Computed values

1. niobium iron antimonide (NbFeSb) (F-43m, no. 216), temp. 300 K: r²SCAN median phonon mean free path for heat conduction 54 nm, median group velocity of heat-carrying phonons 3.1 km s⁻¹, median τ of heat-carrying phonons 15 ps
2. barium zinc diphosphate (BaZnP2O7) (P-1, no. 2), temp. 300 K: r²SCAN median phonon mean free path for heat conduction 12 nm, median group velocity of heat-carrying phonons 2.4 km s⁻¹, median τ of heat-carrying phonons 4.5 ps
3. PdSn4 (Ccce, no. 68), temp. 300 K: r²SCAN median phonon mean free path for heat conduction 29 nm, median group velocity of heat-carrying phonons 1.6 km s⁻¹, median τ of heat-carrying phonons 16 ps